First-principles data

Task: estimate the DFT-PBEsol result for RuCo₈Ni (P3m1).
Answer: unit-cell volume 107.3 Å³ and number of atoms in the cell 10